First-principles data

r²SCAN+rVV10 run on tetragonal Zr₃Te (101)/cubic Li₂Se (110) (remark: this method failed a lab check: work of separation) finished: work of separation = 0.90 J m-2
r²SCAN+rVV10 run on tetragonal V₃B₂ (100)/orthorhombic FeP₂ (001) (remark: this method failed a lab check: work of separation) finished: work of separation = 5.38 J m-2
r²SCAN+rVV10 run on cubic Ar (100)/α-B₆O (101̄1), coincidence cell 3 finished: work of separation = 0.150 J m-2, minimum distance across the interface d_min = 3.12 angstrom, interface dipole barrier = -0.336 eV
r²SCAN+rVV10 run on Fm-3m Ir(111) on P-3m1 SrMg2N2(10-11), fit 3 (remark: this method failed a lab check: work of separation) finished: work of separation = 1.64 J m-2